DFT results

PBEsol gives tetragonal In₅Y₄Ba (110) in #123 (thickness t = 8.0 Å) a surface energy γ of 0.89 J m-2.
r2SCAN gives orthorhombic Sc₆GeS₄ (100) in #63 (Sc₆GeS₄-terminated, with Sc₆GeS₄ beneath) a surface energy γ of 1.36 J m-2.
r2SCAN gives cubic Ni₂Ti₄O (311) in #227 a surface energy γ of 2.40 J m-2.
r2SCAN predicts that orthorhombic silver tetrathiophosphate (110) in #31 has a surface energy γ of 0.22 J m-2.
r2SCAN gives the (10-11) surface of Na11Zr24N36 in P-31m a surface energy γ of 1.77 J m-2.
r2SCAN gives the (110) surface of LiCuIn2Se4 in I-4 a surface energy γ of 0.79 J m-2.
r2SCAN+rVV10 gives triclinic C₁₄H₂₈Cu₂O₂₀ (010) in #2 (terminated by H (out of HO), with H, H (out of H₂O), HO (out of H₂O), O (out of HO) and H beneath) a surface energy γ of 0.28 J m-2.
PET-OMAD-S (machine-learned potential) predicts that the (11-20) surface of Ca2LaN2 in R-3m (3.7 Å film) has a surface energy γ of 0.53 J m-2.